Calculated properties

Formula & Space group & System & Functional & Remark & Result \\
\hline
monoclinic HfO$_2$ & - & $\mathrm{Ta_{i}}$ defect, in the growth that favours it most & r²SCAN with HSE06 band edges & - & defect formation energy ΔH$_D$,q (q = +5, E$_F$ = E$_V$) -10.21 eV; defect formation energy ΔH$_D$,q (q = +4, E$_F$ = E$_V$) -8.07 eV; defect formation energy ΔH$_D$,q (q = +3, E$_F$ = E$_V$) -5.10 eV; defect formation energy ΔH$_D$,q (q = +2, E$_F$ = E$_V$) -1.87 eV; defect formation energy ΔH$_D$,q (q = +1, E$_F$ = E$_V$) 2.23 eV; defect formation energy ΔH$_D$,q (q = 0, E$_F$ = E$_V$) 6.62 eV \\
NaLi$_2$CoH$_6$ & No. 164 & - & DFT (r2SCAN) & - & m$_h$* (ab plane) 23 m₀ \\
double perovskite Sr$_2$LuBiO$_6$ & - & - & hybrid DFT (HSE06) & - & κ$_{ph}$(300 K) along a from HSE06 Boltzmann transport calculations 3.82 W/(m K); bb component of the lattice thermal conductivity tensor at 300 K (BTE with HSE06 force constants) 3.69 W/(m K); c-axis κ$_l$ at T = 300 K obtained by solving the BTE at the HSE06 level 3.74 W/(m K); phonon mean free path at which the normalized cumulative κ$_L$ reaches 0.5 (BTE with HSE06, T = 300 K) 38.5 nm; directionally averaged lattice thermal conductivity κ$_L$ of the isotopically pure crystal at 300 K from the HSE06 phonon BTE 3.82 W/(m K); 4ph share of the total scattering rate of heat-carrying phonons at 300 K (HSE06 phonon BTE) 9.5 % \\
NiSbAs & No. 31 & - & DFT (r2SCAN) & - & imaginary part of the dielectric constant due to interband transitions at 3 eV 20; imaginary part of the dielectric constant due to interband transitions at 5 eV 7.2 \\
C$_{13}$H$_{19}$ClINO & No. 2 & - & r²SCAN+rVV10 & - & N 2p orbital occupancy per atom 3.5; N 2p-band center vs. VBM (occupied states) -8.04 eV; I 5p orbital occupancy per atom 5.7; I 5p-band center vs. VBM (occupied states) -0.28 eV; Cl 3p orbital occupancy per atom 5.1; Cl 3p-band center vs. VBM (occupied states) -3.72 eV \\
Ni$_2$Pt$_2$SnSi & No. 99 & - & DFT (r2SCAN) & - & DOS at the Fermi level 0.24 per eV per atom \\
HfRh2Cu & P4/mmm & - & DFT (LDA) & - & lowest zone-centre optic mode frequency (negative when imaginary) 129.3 cm-1 \\
Ag$_2$PtBr$_8$ & No. 12 & - & r²SCAN+rVV10 & - & V/N 31.1 Å3/atom \\
Zr3InC & Pm-3m & neutral In vacancy, 40-atom cell, from the pure elements & DFT (PBEsol) & - & formation enthalpy 4.07 eV \\
2H-WSe$_2$ & No. 194 & $\mathrm{Re_{W}}$ defect & hybrid DFT (HSE06) & the donor level of Re_W is probably too deep & net magnetic moment of the defect with charge +1 0 μB; net magnetic moment of the defect with charge 0 1 μB; net magnetic moment of the defect with charge -1 0 μB \\
Na3SbS4 & P-43m & - & hybrid DFT (HSE06) & - & formation enthalpy -0.83 eV/atom \\
Mg$_2$Zn$_3$Te$_5$ & No. 119 & +0.75% uniaxial strain along [110] & hybrid DFT (HSE06) & - & calculated min. direct gap 2.450 eV \\
Cu$_2$AuAsSe$_4$ & No. 121 & - & DFT (r2SCAN) & - & absolute value of eQV_zz/h at the arsenic nucleus 2.79 MHz; highest nuclear quadrupole resonance frequency of arsenic 1.39 MHz; V$_{zz}$(Se) 38.3 ×10²¹ V/m²; η$_Q$(Se) 0.21 \\
AgCuAl$_2$S$_4$ & No. 121 & at 600 K & DFT (r2SCAN) & - & cubic anharmonic force as a percentage of the harmonic force at classical thermal displacements 29; four-phonon scattering as a percentage of all scattering of heat-carrying phonons 30; off-diagonal contribution to lattice thermal conductivity in percent 14 \\
KPuSn2F8 & P-1 & - & r²SCAN+U & - & V$_{zz}$(K) -1.46 ×10²¹ V/m²; η$_Q$(K) 0.44; absolute value of eQV_zz/h at the potassium nucleus 2.13 MHz; highest nuclear quadrupole resonance frequency of potassium 1.10 MHz; V$_{zz}$(Sn) -22.0 ×10²¹ V/m²; η$_Q$(Sn) 0.21 \\
Fe2CoAl5 & P4/mmm & - & DFT (r2SCAN) & the magnetic order is undecided & maximum on-site magnetic moment 0.87 μB; μ$_{0M}$ 0.08 T; absolute DOS spin polarization at E$_F$ 14 %; energy change from FM to the most stable non-FM ordering 0.0 meV per magnetic atom \\
PaS3 & P21/m & - & r²SCAN+rVV10 & - & Drude plasma frequency 0.77 eV; Fermi velocity v$_F$ (rms) 1.61 ×10⁵ m/s; ρ·λ 136 ×10⁻¹⁶ Ω m²; lowest Drude plasma frequency 0.07 eV; max. plasma freq. 1.32 eV; resistivity scaling figure of merit ρλ for the best axis 47.0 ×10⁻¹⁶ Ω m² \\
Bi$_6$MgO$_8$(SO$_4$)$_2$ & No. 5 & $\mathrm{Al_{Mg}}$ defect & r²SCAN with HSE06 band edges & - & N$_{unpaired}$ (q = +1) 0.00; N$_{unpaired}$ (q = 0) 1; N$_{unpaired}$ (q = -1) 0.00 \\
La$_6$Mg$_2$Ag & No. 12 & - & DFT (r2SCAN) & - & Drude plasma frequency 2.23 eV; Fermi velocity v$_F$ (rms) 2.43 ×10⁵ m/s; ρ·λ 25.9 ×10⁻¹⁶ Ω m²; lowest Drude plasma frequency 2.02 eV; max. plasma freq. 2.46 eV; resistivity scaling figure of merit ρλ for the best axis 22.3 ×10⁻¹⁶ Ω m² \\
Sc$_2$SnSe$_3$S & No. 8 & - & DFT (r2SCAN) & - & mean bond length at the Se site for 4-fold coordination 2.803 Å; mean bond length at the S site for 4-fold coordination 2.652 Å \\
BiSb$_3$Te$_6$ & No. 166 & $\mathrm{V_{Sb}}$ defect, in the growth that favours it most & r²SCAN+rVV10 with HSE06 band edges & - & defect formation enthalpy with the Fermi energy at midgap 0.16 eV \\
Na$_2$Cu$_2$HfSe$_4$ & No. 12 & - & DFT (r2SCAN) & - & V/N 20.8 Å3/atom \\
Cu$_2$SnS$_3$ & No. 36 & - & DFT (r2SCAN) & - & Cu 3d orbital occupancy per atom 9.7; occupied Cu 3d band center relative to the Fermi level -2.16 eV; Sn 5s orbital occupancy per atom 1.3; occupied Sn 5s band center relative to the Fermi level -9.13 eV; Sn 5p orbital occupancy per atom 1.9; S 3p orbital occupancy per atom 4.8 \\
Na$_2$LiSb & No. 194 & - & vdW-DF-cx & - & formation enthalpy -0.52 eV/atom \\
Ni$_2$WTe$_2$ & No. 62 & - & DFT (r2SCAN) & - & formation enthalpy -0.06 eV/atom \\
Pb$_5$Bi$_{17}$O$_{23}$(PO$_4$)$_5$ & No. 8 & - & DFT (r2SCAN) & - & effective mass m$_n$* for electrons 13° away from the c axis 0.41 m₀; m$_e$*[010] 0.55 m₀; effective mass of electrons at an angle of 13° to the normal of the (100) plane 0.76 m₀ \\
TiCo10B3 & Fm-3m & - & DFT (r2SCAN) & - & magnetic moment per atom 0.79 μ_B/atom \\
C$_2$H$_{10}$F$_7$N$_2$Ta & No. 15 & - & r²SCAN+rVV10 & - & dE_g/dP 45.3 meV/GPa; calculated derivative of the band gap with respect to ln V -1.01 eV; calculated a$_V$ (lowest direct gap) -0.55 eV; hydrostatic bulk modulus 22.4 GPa \\
Rb$_2$Cu$_2$OSe & No. 38 & - & DFT (LDA) & doubtful & orientationally averaged effective hole mass (harmonic average) 0.508 m₀ \\
In$_{15}$GaSn$_4$ & No. 123 & - & DFT (r2SCAN) & - & mean In Bader volume 25.6 Å³; mean Ga Bader volume 22.7 Å³; mean Sn Bader volume 28.7 Å³ \\
CuBe & Pm-3m & - & DFT (r2SCAN) & - & optical dielectric constant (real part, 633 nm) -19; imaginary part of the relative permittivity at 633 nm 1.5 \\
glassy Al–Si–O (25 at.% Al, 12.5 at.% Si and 62.5 at.% O) & - & $\mathrm{Cu_{Al}}$ defect & hybrid DFT (HSE06) & this method missed its lab check; a learned potential made the glass; HSE06 spreads holes too much in silica; often inside a band & standard deviation of the vertical -1 → -2 trap level above the valence band edge, taken over sites 0.64 eV \\